| formula | space group | system | functional | remark | result | measured |
|---|---|---|---|---|---|---|
| Ti$_6$Nb$_3$NiPd$_2$ | Cmmm, orthorhombic | - | r2SCAN+rVV10 | - | electronic density of states near the Fermi level (within about 0.4 eV) 0.980 states/eV per atom; enthalpy of mixing ΔH$_{mix}$ from the P4/mmm end members Ti$_2$NbPd and Ti$_2$NbNi 9.663 meV atom⁻¹ | - |
| Ga$_2$NAs | R3m, rhombohedral | neutral N vacancy, 28-atom cell | DFT-PBEsol | doubtful | electronic density of states near the Fermi level (within about 0.4 eV) 0.171 states/eV per atom | - |
| V$_3$Se$_4$ | P$\bar{1}$, triclinic | - | DFT (LDA) | - | electronic density of states near the Fermi level (within about 0.4 eV) 0.661 states/eV per atom; maximum local spin moment 1.914 μB | - |
| Y$_3$IrAl$_3$SnGe | P3, trigonal | neutral Al vacancy, 27-atom cell | r2SCAN+SOC | - | electronic density of states near the Fermi level (within about 0.4 eV) 0.315 states/eV per atom | - |
| Zr$_5$BN$_4$ | I4/m, tetragonal | Hf-on-Zr substitution (next to 1 B and 5 N), 1 in 15 | DFT (r2SCAN) | - | electronic density of states near the Fermi level (within about 0.4 eV) 0.265 states/eV per atom | - |
| W$_3$Zn$_2$CdIn$_6$ | Fmmm, orthorhombic | - | HSE12 | - | electronic density of states near the Fermi level (within about 0.4 eV) 0.079 states/eV per atom | - |
| ZrCuSn | P$\bar{6}$m2, hexagonal | - | DFT-PBEsol | - | electronic density of states near the Fermi level (within about 0.4 eV) 0.429 states/eV per atom; G$_{VRH}$ 66.64 GPa; VRH Young's modulus 168.9 GPa; elastic stiffness c11 220.1 GPa; elastic stiffness c12 92.98 GPa; elastic stiffness c13 77.47 GPa | - |
| Ti$_3$Pd$_5$ | P4/mmm, tetragonal | - | LAK | - | electronic density of states near the Fermi level (within about 0.4 eV) 0.667 states/eV per atom | - |
| HfPtSi | P2$_1$/m, monoclinic | - | DFT-PBEsol | - | electronic density of states near the Fermi level (within about 0.4 eV) 0.279 states/eV per atom; G$_{VRH}$ 108.2 GPa; VRH Young's modulus 276.7 GPa; Poisson's ratio ν$_H$ in the Hill approximation 0.278; polycrystalline P-wave velocity 5.005 km/s; transverse acoustic velocity v$_T$ in polycrystalline form 2.775 km/s | - |
| Ca$_3$AlO | Pm$\bar{3}$m, cubic | Ta-on-Ca substitution, 1 in 24 | HSE03+SOC | doubtful | electronic density of states near the Fermi level (within about 0.4 eV) 0.361 states/eV per atom | - |
| CrPt$_3$ | P6$_3$/mmc, hexagonal | - | hybrid DFT (HSE06) | - | electronic density of states near the Fermi level (within about 0.4 eV) 0.618 states/eV per atom; spin polarisation near the Fermi level 21.30 %; maximum local spin moment 3.468 μB | CrPt3 (Pm-3m): ordered moment 2.22 μB (for Cr, 300 K, ordered alloy) |
| HfVS2Se2 | - | neutral Hf vacancy in a sheet, 36-atom cell | DFT (LDA) | - | electronic density of states near the Fermi level (within about 0.4 eV) 0.406 states/eV per atom; M$_{tot}$ per cell 0.046 μB; maximum local spin moment 0.040 μB | - |
| W$_8$SiC$_3$ | R$\bar{3}$m, rhombohedral | - | rMS-RPBEl | - | electronic density of states near the Fermi level (within about 0.4 eV) 0.587 states/eV per atom | - |
| MnFe$_5$Co$_6$ | Immm, orthorhombic | - | DFT-PBEsol | - | electronic density of states near the Fermi level (within about 0.4 eV) 0.738 states/eV per atom; spin polarisation near the Fermi level -46.20 %; maximum local spin moment 2.996 μB | - |
| permingeatite (Cu$_3$SbSe$_4$) | - | Hf-on-Sb substitution, 1 in 4 | vdW-DF3-opt2 | - | electronic density of states near the Fermi level (within about 0.4 eV) 0.425 states/eV per atom | - |
| FrPdO2 | Cmcm | - | DFT (r2SCAN) | - | electronic density of states near the Fermi level (within about 0.4 eV) 0.667 states/eV per atom; Γ-point frequency of the computational cell's topmost phonon branch 611.2 1/cm | - |
| SrCa2Cu9 | R-3m | - | DFT (r2SCAN) | doubtful: the average over energy may be far from the value at the Fermi level itself, and can even change the other way | electronic density of states near the Fermi level (within about 0.4 eV) 0.425 states/eV per atom | - |
| CoIr$_2$PdSi$_2$Ge$_2$ | Pm, monoclinic | 1 + 1 superlattice | v2-sregTM | - | electronic density of states near the Fermi level (within about 0.4 eV) 0.323 states/eV per atom | - |
| MoTlOF$_2$ | Imma, orthorhombic | Imma order | DFT (r2SCAN) | - | electronic density of states near the Fermi level (within about 0.4 eV) 0.482 states/eV per atom | - |
| Si5C | Imm2 | - | DFT-PBEsol | - | electronic density of states near the Fermi level (within about 0.4 eV) 0.098 states/eV per atom | - |
| FeNi7 | P-6m2 | Ag substituting for Ni (site 1 of 4), 14.3% Ag | DFT (r2SCAN) | - | electronic density of states near the Fermi level (within about 0.4 eV) 1.083 states/eV per atom; spin polarisation near the Fermi level -73.18 %; M$_{tot}$ per cell 7.036 μB; maximum local spin moment 2.886 μB | - |
| Sr$_2$PtAuAl$_{12}$ | I4/mmm, tetragonal | - | DFT-PBEsol | - | electronic density of states near the Fermi level (within about 0.4 eV) 0.250 states/eV per atom | - |
| Fe$_3$Ir$_8$ | C2/m, monoclinic | +2.25% shear strain between [001] and [010] | DFT-PBEsol | - | electronic density of states near the Fermi level (within about 0.4 eV) 1.056 states/eV per atom; spin polarisation near the Fermi level 1.08 %; maximum local spin moment 2.350 μB; strain-induced change in total energy 4.580 meV atom⁻¹; shearing stress (τ) 4.949 GPa | - |
| Sc$_2$CrC$_2$ | C2/m, monoclinic | Mn-on-Cr substitution, 1 in 6 | DFT (r2SCAN) | - | electronic density of states near the Fermi level (within about 0.4 eV) 0.561 states/eV per atom | - |
| Ca$_2$ScPd$_3$As$_4$ | P$\bar{4}$m2, tetragonal | - | hybrid DFT (HSE06) | - | electronic density of states near the Fermi level (within about 0.4 eV) 0.285 states/eV per atom | - |
| Nb$_5$Al$_3$C | P6$_3$/mcm, hexagonal | - | DFT (r2SCAN) | - | electronic density of states near the Fermi level (within about 0.4 eV) 0.491 states/eV per atom | - |
| Ba$_8$Cd$_3$Cu$_3$Zn$_2$ | P1, triclinic | - | r2SCAN+D3(BJ)-ATM | - | electronic density of states near the Fermi level (within about 0.4 eV) 0.894 states/eV per atom | - |
| Sr$_2$Ca$_2$NiCo$_3$ | Pmm2, orthorhombic | 1 + 1 superlattice | DFT (r2SCAN) | - | electronic density of states near the Fermi level (within about 0.4 eV) 0.700 states/eV per atom; spin polarisation near the Fermi level -40.99 %; maximum local spin moment 1.574 μB | - |
| IrRhPt$_{10}$ | I4/mmm, tetragonal | - | WC | - | electronic density of states near the Fermi level (within about 0.4 eV) 1.490 states/eV per atom | - |
| SrLaRh | Cmcm, orthorhombic | - | BEEF-vdW | - | electronic density of states near the Fermi level (within about 0.4 eV) 0.764 states/eV per atom | - |
| ZrSiP2 | Pm | Sn substituting for Si, 14.3% Sn | r2SCAN+SOC | - | electronic density of states near the Fermi level (within about 0.4 eV) 0.074 states/eV per atom | - |
| Ta$_5$VCrGa | Pmm2, orthorhombic | - | DFT (r2SCAN) | doubtful | electronic density of states near the Fermi level (within about 0.4 eV) 0.715 states/eV per atom; spin polarisation near the Fermi level -14.72 %; G$_{VRH}$ 93.96 GPa; VRH Young's modulus 239.8 GPa; maximum local spin moment 2.585 μB; enthalpy of mixing ΔH$_{mix}$ from the Pm$\bar{3}$ end members V$_6$CrGa and Ta$_6$CrGa 18.11 meV atom⁻¹ | - |